When the HfPdSn(110)/trigonal Si3N4(10-10) heterojunction is calculated with r2SCAN+rVV10 with HSE06 band edges, the valence band offset ΔEv (positive if lower in Si3N4) is 1.74 eV and the conduction band offset ΔEc (positive if lower in Si3N4) is -3.82 eV.